Simulation summary

* orthorhombic CsGd₂Ag₃Se₅ (cesium gadolinium silver selenide) in Cmcm: r²SCAN+rVV10 F_vib(50 K) 19 meV/atom, F_vib(100 K) 11 meV/atom, F_vib(200 K) -17 meV/atom, F_vib(298 K) -58 meV/atom, F_vib(600 K) -227 meV/atom, F_vib(1000 K) -511 meV/atom
* V2O5 in P21/c: r²SCAN+rVV10 bulk modulus 34 GPa; vs experiment: V2O5 (Pmmn): bulk modulus = 50 GPa
* HfTiAsB in P63mc: DFT (PBEsol) bulk modulus 155 GPa
* melt-quenched amorphous Co₀.₈₁Zr₀.₁₉: r2SCAN meta-GGA (remark: a learned potential made the glass) mass per unit volume 8.324 g/cm³, average coordination number Z 12.415, mean bond distance 2.638 angstrom, formation energy -0.019 eV/atom
* tetragonal carbon tetraiodide in I4̄2m: rVV10 median of the optical transition energies 4.150 eV
* hexagonal Nb₃Te₄ (niobium telluride) in P6₃/m: r2SCAN meta-GGA formation energy from the elements -0.56 eV/atom
* hexagonal Sc₂WN₄ (scandium tungsten nitride) in P6̄m2: r2SCAN meta-GGA crystal density 7.32 g/cm³, crystal binding energy relative to isolated atoms 6.11 eV/atom, electronic density of states at the Fermi level N(E_F) 0.13 per eV per atom
* FeSe₂(010) grown on ZnCO₃(101̄4): r²SCAN+rVV10 work of separation W_sep 0.96 J/m^2, shortest interatomic distance across the interface 2.06 angstrom, interface dipole 0.01 eV